crystal; symmetry; theory; remark; magnetic moment per atom [μB per atom]
RaIrF6; R-3; r2SCAN meta-GGA; -; 0.12
CrNi4Cu; P4/mmm; r2SCAN meta-GGA; -; 0.26
BaTi(BO3)2; P63/m; r2SCAN+rVV10; -; 0.00
Sc9In3N2; P-3m1; r2SCAN meta-GGA; -; 0.18
TaV2Se6; C2/m; r2SCAN+rVV10; -; 0.33
Sr4GaRuO8; Cmmm; r2SCAN meta-GGA; -; 0.00
Cu2HgSnSeS3; Cm; r2SCAN meta-GGA; -; 0.00
Cu7InCr8O32; P-1; r2SCAN+U; the magnetic order is undecided; 0.08